## orthorhombic ZrO$_{2}$ [Pnma]
r2SCAN results
rms displacement at 298 K (Zr, a): 0.057 Å
rms displacement at 298 K (Zr, b): 0.054 Å
rms displacement at 298 K (Zr, c): 0.056 Å
rms displacement at 298 K (O, a): 0.070 Å
rms displacement at 298 K (O, b): 0.068 Å
rms displacement at 298 K (O, c): 0.068 Å